Calculated properties

Fe15Pd [Pm-3m] by r2SCAN => iron 3d density of states at the Fermi energy per eV per iron atom 0.61, palladium 4d density of states at the Fermi energy per eV per palladium atom 0.15